Calculated properties

Compound & Symmetry & System & Method & Remark & Result \\
\hline
HgMg$_4$S$_2$Te$_3$ & R3m, no. 160 & - & r2SCAN & - & directional harmonic mean hole mass ⟨1/m$_h$*⟩⁻¹ 0.282 m_e \\
Na$_2$AuCoO$_4$ & Amm2, no. 38 & - & r2SCAN & not the ground state; doubtful & directional harmonic mean hole mass ⟨1/m$_h$*⟩⁻¹ 2.559 m_e \\
BeMgZn$_2$Te$_4$ & P-42m, no. 111 & - & BEEF-vdW & - & directional harmonic mean hole mass ⟨1/m$_h$*⟩⁻¹ 0.389 m_e; VRH shear modulus G 21.04 GPa; VRH-averaged elastic modulus E 54.08 GPa; maximum zone-centre phonon frequency ω$_{max}$ of the modelled cell 389.9 1/cm; ΔH$_{mix}$ relative to BeZn$_3$Te$_4$ (P-43m) and BeMg$_3$Te$_4$ (P-43m) 9.653 meV per atom; Poisson's ratio ν$_H$ in the Hill approximation 0.285 \\
KLaSn$_2$O$_6$ & P4/mmm, no. 123 & -2.4% uniaxial strain along [100] & PBEsol & doubtful & directional harmonic mean hole mass ⟨1/m$_h$*⟩⁻¹ 2.892 m_e \\